First-principles data

compound & space group & theory & remark & result \\
\hline
Be3WN4 & Pmn21 & r²SCAN & - & unit cell volume (Z = 2) 142.4 Å³ \\
Cs2Tl2Br3F3 & R3m, #160 & PET-MAD-S 1.6 (machine-learned potential) & - & unit cell volume (hexagonal axes) 896.9 Å³; number of atoms in the cell 30; volume per atom 29.90 Å³ \\
Hf3BeIn & Pm-3m, #221 & r²SCAN & - & unit cell volume 102.3 Å³; number of formula units Z 1 \\
ScKSnS4 & Imma, #74 & HISS & - & unit cell volume 712.6 Å³; number of atoms in the cell 28; volume per atom 25.45 Å³ \\
rock-salt HfN & Fm-3m & PET-OMat-S (machine-learned potential) & - & unit cell volume 93.20 Å³; number of formula units Z 4 \\
geikielite (MgTiO3) & R-3 & PBE & - & unit cell volume (hexagonal axes, Z = 6) 316.1 Å³ \\
Pb5S2I6 & C2/m, #12 & optB86b-vdW & - & unit cell volume 929.2 Å³; number of formula units Z 2 \\
TiSiC2 & P3m1, #156 & OFR2 & - & unit cell volume 46.63 Å³; number of atoms in the cell 4; volume per atom 11.66 Å³ \\
Na3Fe2O5 & P1, #1 & r2SCAN+U & - & unit cell volume (Z = 2) 214.8 Å³; volume per atom 10.74 Å³ \\
CuAg & Pmmn & AM05 & - & unit cell volume (4 atoms) 56.75 Å³; volume per atom 14.19 Å³ \\
ZrO2 (zirconium(IV) oxide) & P2_1/m, #11 & r²SCAN & - & unit cell volume 70.92 Å³; number of atoms in the cell 6 \\
CaPbSeS & P4mm, #99 & optB88-vdW & - & unit cell volume (8 atoms) 218.0 Å³; volume per atom 27.25 Å³ \\
AuI (aurous iodide) & P4_2/ncm, #138 & B3LYP & it relaxed far from the starting structure & unit cell volume 649.2 Å³; number of atoms in the cell 8; volume per atom 81.15 Å³ \\
La2MnCuSi4 & Amm2, #38 & PBEsol & - & unit cell volume (16 atoms) 293.1 Å³ \\
ZrGa2Si & P4/mmm & HSE06 & - & unit cell volume (Z = 1) 66.85 Å³ \\
NaLi2Ba3SbBi2 & Imm2, #44 & PBEsol & - & unit cell volume (Z = 4) 1190 Å³; volume per atom 33.05 Å³ \\